DFT results

1. film of D022 NbGa3(001) on tetragonal Ba2ZrO4(001): r2SCAN+rVV10 with HSE06 band edges (remark: this method failed a lab check: a barrier's change between two metals on one substrate) n-type Schottky barrier 1.77 eV, p-type Schottky barrier 2.84 eV
2. P63/mmc Be(0001) on R-3c IrF3(0001): r2SCAN+rVV10 with HSE06 band edges (remark: this method failed a lab check: a barrier's change between two metals on one substrate) n-type Schottky barrier 0.78 eV, p-type Schottky barrier 2.45 eV
3. PtBi2 on 3C-SiC(001): r2SCAN with HSE06 band edges (remark: this method failed its lab check) n-type Schottky barrier 0.72 eV, p-type Schottky barrier 1.50 eV
4. film of A15 Nb3Te(100) on perovskite YScO3(100): r2SCAN+rVV10 with HSE06 band edges (remark: this method failed a lab check: a barrier's change between two metals on one substrate) n-type Schottky barrier 2.02 eV, p-type Schottky barrier 4.28 eV
5. film of cubic NiAl(110) on trigonal Ge2Sb2Te5(0001): r2SCAN+rVV10 with HSE06 band edges (remark: this method failed a lab check: a barrier's change between two metals on one substrate) n-type Schottky barrier 0.03 eV, p-type Schottky barrier 0.31 eV
6. TaPt2 on α-Ga2O3(0001): r2SCAN with HSE06 band edges (remark: this method failed its lab check) n-type Schottky barrier 0.75 eV, p-type Schottky barrier 3.87 eV
7. monolayer WSSe (S side down) on Zr(0001): r2SCAN+rVV10 with HSE06 band edges (remark: the sheet didn't stay whole; this method failed a lab check: a barrier's change between two contacts, against spectra) n-type Schottky barrier 0.695 eV, p-type Schottky barrier 1.23 eV
8. Fe(110) bonded to BaO-terminated BaZrO3(001) (cubic perovskite type): r2SCAN+rVV10 with HSE06 band edges n-type Schottky barrier 0.984 eV
9. Ca contact on ZnTe(001): r2SCAN with HSE06 band edges (remark: this method failed a lab check: a barrier's change between two contacts on one III–V crystal; this method failed a lab check: a barrier's change between two nitrides or other such compounds on Si or Ge) n-type Schottky barrier 0.44 eV, p-type Schottky barrier 1.52 eV
10. AuGa on ZnO(000-1): r2SCAN with HSE06 band edges (remark: this method failed its lab check) n-type Schottky barrier -0.02 eV, p-type Schottky barrier 2.52 eV
11. film of tetragonal Sn(110) on tetragonal PbTiO3(100): r2SCAN+rVV10 with HSE06 band edges (remark: this method failed a lab check: a barrier's change between two metals on one substrate) n-type Schottky barrier 0.94 eV, p-type Schottky barrier 1.92 eV
12. ScPt3 contact on c-BN(001): r2SCAN with HSE06 band edges (remark: this method failed its lab check) n-type Schottky barrier 3.22 eV, p-type Schottky barrier 2.56 eV
13. film of cubic LiZn(110) on spinel Mg2GeO4(110): r2SCAN+rVV10 with HSE06 band edges (remark: this method failed a lab check: a barrier's change between two metals on one substrate) n-type Schottky barrier 0.90 eV, p-type Schottky barrier 4.35 eV
14. film of orthorhombic Nb2B3(010) on rhombohedral B(01-12): r2SCAN+rVV10 with HSE06 band edges (remark: this method failed a lab check: a barrier's change between two metals on one substrate) n-type Schottky barrier 1.61 eV, p-type Schottky barrier 0.44 eV
15. film of CsCl-type YbIn(110) on cubic InSb(110): r2SCAN+rVV10 with HSE06 band edges (remark: this method failed a lab check: a barrier's change between two metals on one substrate) n-type Schottky barrier -0.28 eV, p-type Schottky barrier 0.36 eV
16. I4/mmm WSi2(101) on I4/mmm La2O2Te(101): r2SCAN+rVV10 with HSE06 band edges (remark: this method failed a lab check: a barrier's change between two metals on one substrate) n-type Schottky barrier 2.69 eV, p-type Schottky barrier -0.0718 eV